Simulation summary

ScGeS3 [R-3] | LDA | magnetic moment 0.00 μB/formula unit
Ac2MnPoO6 [Fm-3m] | PBE+U | total spin moment 0.00 μB/formula unit
LiSr2IrO6 [Cmc21] | r²SCAN | total magnetic moment per formula unit 2.0 μB
BaPbF6 [R-3m] | r²SCAN | magnetic moment per formula unit 0.00 μB
Na2HfPtSb2 [P-4m2] | r2SCAN+rVV10 | magnetic moment 0.00 μB/formula unit
Cd3ZnTe4 [P-43m] | HSE06+D3 | magnetic moment 0.00 μB per formula unit
Sr-gehlenite (Sr2Al2SiO7) [P-421m] | r²SCAN | total magnetic moment per formula unit 0.00 μB
Tc2Al2GeSi [P4mm] | r²SCAN | magnetic moment 0.00 μB/formula unit
SrCaMg2Si2 [P21/m] | r²SCAN | net magnetic moment 0.00 μB/formula unit
VFe3 [Pm-3m] | PBEsol (remark: doubtful; another spin order may be lower) | total magnetic moment per formula unit 2.68 μB
AlSeI [Pmn21] | PBE | magnetic moment 0.00 μB/formula unit
Fe3Co4Ga [R-3m] | r²SCAN | total spin moment 15.00 μB per formula unit
diantimony trisulfide (Sb2S3) [Ama2] | r2SCAN+rVV10 | M_tot 0.00 μB per formula unit
Tl31Bi(P2O7)8 [P1] | r²SCAN | M_tot 0.00 μB per formula unit
NbMnRh2 [Fm-3m] | r²SCAN | magnetic moment per formula unit 5.13 μB
alpha-strontium metasilicate | r2SCAN+rVV10 | total spin moment 0.00 μB/formula unit
K4Co3O5 [P-1] | r²SCAN | magnetic moment per formula unit 0.00 μB
Pd6Sb2As [P-62m] | r²SCAN | net magnetic moment 0.00 μB per formula unit
In3Ga27Sn2O48 [P1] | r2SCANh | total magnetic moment 0.00 μB/formula unit
InGa2Ge3 [P-3m1] | r²SCAN | magnetic moment 0.00 μB/formula unit
AgScS2 [P3m1] | r2SCAN+rVV10 | total spin moment per formula unit 0.00 μB
MnNb2O6 [P42/mnm] | LDA+U (remark: other calculations of this phase find no net moment) | magnetic moment 5.00 μB/formula unit
Sr8ZrTi6TeO24 [P-1] | r2SCANh | magnetic moment 0.00 μB/formula unit
dititanium trioxide (Ti2O3) [Ia-3] | r²SCAN | net magnetic moment 1.99 μB per formula unit